VW2Se2S2 (P-1, No. 2); r2SCAN+rVV10; volume of the conventional unit cell (Z = 2) 244.0 Å³; volume per atom 17.43 Å³
ordered TiNi2Al0.5Ga0.5 (P4/mmm, No. 123); HSE06 (remark: doubtful: it relaxed to a cell whose proportions differ from the given one's by over 8%); volume of the conventional unit cell (8 atoms) 100.5 Å³; volume per atom 12.57 Å³
La2SnS4 (Cc, No. 9); r2SCAN+rVV10; unit cell volume (Z = 4) 679.3 Å³
Rh2ZnPdBi8 (Fmmm, No. 69); r2SCAN; unit cell volume (Z = 4) 1251 Å³
diamond cubic Si (Fd-3m); PET-OMat-S (machine-learned potential); unit cell volume (8 atoms) 163.4 Å³
wurtzite AlP (P63mc); GFN1-xTB (tight binding); volume of the conventional unit cell 86.00 Å³; number of formula units Z 2
rock-salt LuSe (Fm-3m); r2SCAN; unit-cell volume (Z = 4) 175.0 Å³
Sc2InTe (P63/mmc); r2SCAN; unit cell volume (Z = 2) 205.0 Å³